First-principles data

| Compound | Symmetry | Case | Theory | Remark | Result |
|---|---|---|---|---|---|
| trigonal Co2 La1 Mg1 Sb2 | P$\bar{3}$m1 | - | PET-OMat-S (machine-learned potential) | - | energy of formation -0.48 eV per atom |
| monoclinic La5 Pd2 Pt5 | C2/m | - | DFT (r2SCAN) | - | states at the Fermi level per eV per atom of its element (La 5d) 0.72; states at the Fermi level per eV per atom of its element (La 4f) 0.070; states at the Fermi level per eV per atom of its element (Pd 4d) 0.17; states at the Fermi level per eV per atom of its element (Pt 5d) 0.17 |
| NaGdSiS4 | P21 | - | DFT (r2SCAN) | - | energy above hull 0.0 meV/atom; cohesive energy 4.63 eV/atom; density 3.49 g/cm³ |
| tetragonal Br2 Cl4 Cs2 Re1 | I4/mmm | - | r2SCAN+rVV10 shifted to the HSE06 gap | - | refractive index at long wavelengths 1.88; electronic permittivity 3.55; refractive index at 589 nm 1.94; birefringence at long wavelengths 0.069; birefringence at 589 nm 0.091; Abbe number 17 |
| tetragonal Al2 Zn1 Zr1 | P4/mmm | - | DFT (r2SCAN) | - | states at the Fermi level 0.23 per eV per atom |
| orthorhombic As3 La4 Sb1 | Pmmm | - | r2SCAN+rVV10 | metallic, and in good metals electrons carry most of the heat | bulk over shear modulus 1.62; longitudinal sound speed 4.48 km/s; transverse sound speed 2.61 km/s; mean sound speed 2.89 km/s; Debye temperature 275 K; minimum lattice thermal conductivity 0.55 W/(m K) |
| Sc(ClO4)2(OH)·H2O | P21/c | - | r2SCAN+rVV10 | - | energy above hull 70 meV/atom; cohesive energy 3.56 eV/atom; density 2.53 g/cm³ |
| 2H delafossite copper gallium oxide | - | under uniaxial strain of +1% in the [0001] direction | mBJ | - | mean electron mass 0.55 electron masses |
| Y2SiO4Se | Pbcm | - | r2SCAN shifted to the HSE06 gap | - | refractive index at long wavelengths 2.16; electronic permittivity 4.65; refractive index at 589 nm 2.23; birefringence at long wavelengths 0.038; birefringence at 589 nm 0.043; Abbe number 20 |
| double perovskite barium indium niobate | - | Nb 3d5/2 level | hybrid DFT (HSE06) | - | binding energy from the valence band top 202.98 eV |
| tetragonal Co2 Ir1 Nb1 | P4/mmm | (110) in-plane biaxial strain of -1.6% | hybrid DFT (HSE06) | - | lowest optical phonon at the zone centre (negative if imaginary) 166.4 cm⁻¹ |
| Pm-3m VRh3(100) on P4/nmm NdSF(001) | - | - | r2SCAN+rVV10 with HSE06 band edges | this method failed a lab check: a barrier's change between two metals on one substrate; 4f levels left out | electron barrier -0.175 eV; hole barrier 2.23 eV |
| CaScO(AsO4) | C2/c | - | DFT (r2SCAN) | - | electronic permittivity 3.44; ionic permittivity 11.6; refractive index 1.85; birefringence 0.129; reflectance below the gap 0.089; electronic polarisability 11.1 Å³ per formula unit |
| rhombohedral Ta2 V3 W1 | R$\bar{3}$m | - | hybrid DFT (HSE06) | - | lowest optical phonon at the zone centre (negative if imaginary) 142.8 cm⁻¹ |
| Sc4AuC2Bi | P-6m2 | - | hybrid DFT (HSE06) | - | sizes of the largest moments within atomic spheres (Sc) 0.13 μB |
| monoclinic Ca1 H1 K3 O8 P2 | C2/m | - | DFT (r2SCAN) | - | volume 13.9 Å³ per atom |
| monoclinic O10 Se2 Zn2 | P2$_1$/c | - | DFT (r2SCAN) | - | electrons per atom (filled shells, Zn 3d) 9.9; band centre from the valence band top (filled shells, Zn 3d) -4.11 eV; electrons per atom (filled shells, Se 4p) 1.4; band centre from the valence band top (filled shells, Se 4p) -5.76 eV; electrons per atom (filled shells, O 2p) 4.7; band centre from the valence band top (filled shells, O 2p) -2.93 eV |
| Nb5Pd4Si4 | I4/m | - | DFT (r2SCAN) | - | unscreened plasma energy of free electrons 2.75 eV; least unscreened plasma energy over polarisations 2.67 eV; lowest plasmon 19.47 eV; sunlight absorbed by an opaque piece 43 %; daylight through a 10 nm film 23 %; width of hyperbolic range 0.00 eV |
| LuNiGe | Pnma | - | DFT (r2SCAN) | - | interband ε2 (0.5 eV) 41; interband ε2 (0.75 eV) 18; interband ε2 (1 eV) 14; interband ε2 (1.25 eV) 17; interband ε2 (1.5 eV) 16; interband ε2 (2 eV) 17 |
| orthorhombic Ba1 Dy2 Mn1 O5 | Pnma | evaluated at temperature T = 300 K | r2SCAN+U | - | cubic forces at classical thermal displacements percent of harmonic 14; four phonon percent of heat carrying phonons scattering 8; tunnelling percent of conductivity 15 |
| V2RhC | P63/mmc | - | DFT (r2SCAN) | - | bulk modulus 259 GPa |
| hexagonal Mo1 Se6 W2 | P$\bar{6}$m2 | selenium-on-tungsten antisite defect ($\mathrm{Se_{W}}$) | r2SCAN+rVV10 with HSE06 band edges | - | transition level above valence band (0/-1) 0.93 eV; transition level below conduction band (0/-1) 0.61 eV; transition level above valence band (-1/-2) 1.24 eV; transition level below conduction band (-1/-2) 0.30 eV |
| rhombohedral Mg2 Rh3 Sb2(01$\bar{1}$2) | R3m | outermost layer Rh, subsurface 2 Sb | DFT (r2SCAN) | - | work function 4.63 eV |
| C15H18N4O3 | P21 | - | r2SCAN+rVV10 | - | electrons per atom (filled shells, N 2p) 3.1; band centre from the valence band top (filled shells, N 2p) -5.41 eV |